Computed values

orthorhombic Ru$_2$Si (Pnma); r²SCAN; mean Bader charge on ruthenium atoms -0.37 e; mean Bader charge on silicon atoms 0.75 e
Mg16IrAl12 (R3m); r²SCAN; mean Bader charge on magnesium atoms 1.40 e; mean Bader charge on iridium atoms -3.84 e; mean Bader charge on aluminum atoms -1.54 e
monoclinic Rb$_2$SrCaCl$_6$ (P2$_1$/c); r²SCAN+rVV10; mean Bader charge on rubidium atoms 0.87 e; mean Bader charge on strontium atoms 1.62 e; mean Bader charge on calcium atoms 1.60 e; mean Bader charge on chlorine atoms -0.83 e
tetragonal C$_{32}$H$_{32}$ClN$_4$O$_4$Ru$_2$ (I-4); r²SCAN+rVV10; mean Bader charge on nitrogen atoms -1.28 e; mean Bader charge on hydrogen atoms 0.09 e; mean Bader charge on ruthenium atoms 1.31 e; mean Bader charge on carbon atoms 0.15 e; mean Bader charge on oxygen atoms -1.16 e; mean Bader charge on chlorine atoms -0.65 e
tetragonal TaRh (P4/mmm); r²SCAN; mean Bader charge on tantalum atoms 1.08 e; mean Bader charge on rhodium atoms -1.08 e
orthorhombic Ti$_4$O (Pmmm); r²SCAN; mean Bader charge on titanium atoms 0.37 e; mean Bader charge on oxygen atoms -1.49 e
orthorhombic Zr$_3$Ni$_4$Ge$_2$Si$_2$ (Immm); r²SCAN; mean Bader charge on zirconium atoms 1.59 e; mean Bader charge on nickel atoms -0.53 e; mean Bader charge on germanium atoms -1.09 e; mean Bader charge on silicon atoms -0.23 e
tetragonal Hf$_6$RuZn (I4/mmm); r²SCAN; mean Bader charge on hafnium atoms 0.52 e; mean Bader charge on ruthenium atoms -1.97 e; mean Bader charge on zinc atoms -0.94 e
monoclinic CsLiBeBr$_4$ (P2$_1$/m); r²SCAN+rVV10; mean Bader charge on cesium atoms 0.86 e; mean Bader charge on lithium atoms 0.91 e; mean Bader charge on beryllium atoms 1.69 e; mean Bader charge on bromine atoms -0.86 e
monoclinic Th$_3$B$_2$C$_3$ (P2/m); r²SCAN; mean Bader charge on thorium atoms 2.06 e; mean Bader charge on boron atoms 0.24 e; mean Bader charge on carbon atoms -2.22 e
tetragonal ErCoC (P4$_2$/mmc); r²SCAN; mean Bader charge on erbium atoms 1.74 e; mean Bader charge on cobalt atoms -0.06 e; mean Bader charge on carbon atoms -1.67 e
monoclinic C$_7$H$_5$NO$_5$Pb (P2$_1$/c); r²SCAN+rVV10; mean Bader charge on nitrogen atoms -1.34 e; mean Bader charge on hydrogen atoms 0.33 e; mean Bader charge on lead atoms 1.50 e; mean Bader charge on carbon atoms 0.65 e; mean Bader charge on oxygen atoms -1.27 e
Ca2RuF8 (C2/m); r²SCAN; mean Bader charge on calcium atoms 1.71 e; mean Bader charge on ruthenium atoms 2.23 e; mean Bader charge on fluorine atoms -0.71 e
rhombohedral Sr$_4$Pd$_2$Pt (R-3m); r²SCAN; mean Bader charge on strontium atoms 1.27 e; mean Bader charge on palladium atoms -1.71 e; mean Bader charge on platinum atoms -1.65 e
GaZrSe (I4/mmm); r²SCAN; mean Bader charge on gallium atoms -0.55 e; mean Bader charge on zirconium atoms 1.66 e; mean Bader charge on selenium atoms -1.11 e
rhombohedral Fr$_2$BaP$_2$O$_6$ (R-3m); r²SCAN; mean Bader charge on francium atoms 0.89 e; mean Bader charge on barium atoms 1.69 e; mean Bader charge on phosphorus atoms 3.02 e; mean Bader charge on oxygen atoms -1.58 e
orthorhombic AgAu$_2$Zn (Cmmm); r²SCAN; mean Bader charge on silver atoms 0.19 e; mean Bader charge on gold atoms -0.38 e; mean Bader charge on zinc atoms 0.57 e
LiNbO3-type MnTiO$_3$; r²SCAN+U; mean Bader charge on manganese atoms 1.55 e; mean Bader charge on titanium atoms 2.36 e; mean Bader charge on oxygen atoms -1.30 e
cubic NbMn$_4$Ga (F-43m); r²SCAN; mean Bader charge on niobium atoms 0.83 e; mean Bader charge on manganese atoms -0.17 e; mean Bader charge on gallium atoms -0.14 e
Ba3CaTc2N6 (P-3m1); r²SCAN; mean Bader charge on barium atoms 1.48 e; mean Bader charge on calcium atoms 1.54 e; mean Bader charge on technetium atoms 1.18 e; mean Bader charge on nitrogen atoms -1.39 e
cubic Sc$_4$PdAl (F-43m); r²SCAN; mean Bader charge on scandium atoms 1.19 e; mean Bader charge on palladium atoms -2.69 e; mean Bader charge on aluminum atoms -1.81 e
Rb2Sr2US6 (C2/m); r²SCAN+rVV10; mean Bader charge on rubidium atoms 0.82 e; mean Bader charge on strontium atoms 1.52 e; mean Bader charge on uranium atoms 2.22 e; mean Bader charge on sulfur atoms -1.15 e
Pr4Si2O7Se3 (I41/amd); r²SCAN; mean Bader charge on praseodymium atoms 2.12 e; mean Bader charge on silicon atoms 3.31 e; mean Bader charge on oxygen atoms -1.61 e; mean Bader charge on selenium atoms -1.27 e
Bi2NiRuO8 (Cmmm, orthorhombic); r²SCAN+U; mean Bader charge on bismuth atoms 2.52 e; mean Bader charge on nickel atoms 1.41 e; mean Bader charge on ruthenium atoms 2.03 e; mean Bader charge on oxygen atoms -1.06 e
Ba3Sr3Sb2N2 (P63/mmc); r²SCAN+rVV10; mean Bader charge on barium atoms 1.21 e; mean Bader charge on strontium atoms 1.39 e; mean Bader charge on antimony atoms -2.00 e; mean Bader charge on nitrogen atoms -1.91 e
CsK5F6 (C2/m); r²SCAN; mean Bader charge on cesium atoms 0.88 e; mean Bader charge on potassium atoms 0.87 e; mean Bader charge on fluorine atoms -0.88 e
monoclinic SrCaSiO$_4$ (P2$_1$/m); r²SCAN; mean Bader charge on strontium atoms 1.66 e; mean Bader charge on calcium atoms 1.59 e; mean Bader charge on silicon atoms 3.28 e; mean Bader charge on oxygen atoms -1.63 e
VGeSb (P4/nmm); r²SCAN; mean Bader charge on vanadium atoms 0.91 e; mean Bader charge on germanium atoms -0.43 e; mean Bader charge on antimony atoms -0.49 e
monoclinic Cs$_2$Tl$_2$PtO$_6$ (C2/m); r²SCAN; mean Bader charge on cesium atoms 0.85 e; mean Bader charge on thallium atoms 1.44 e; mean Bader charge on platinum atoms 1.63 e; mean Bader charge on oxygen atoms -1.04 e
tetragonal ScPdZn (I4mm); r²SCAN; mean Bader charge on scandium atoms 1.56 e; mean Bader charge on palladium atoms -1.20 e; mean Bader charge on zinc atoms -0.36 e
monoclinic HfTi$_5$N$_5$ (C2/m); r²SCAN; mean Bader charge on hafnium atoms 2.18 e; mean Bader charge on titanium atoms 1.48 e; mean Bader charge on nitrogen atoms -1.92 e
tetragonal Mg$_2$CuAg (P4/mmm); r²SCAN; mean Bader charge on magnesium atoms 1.55 e; mean Bader charge on copper atoms -1.42 e; mean Bader charge on silver atoms -1.69 e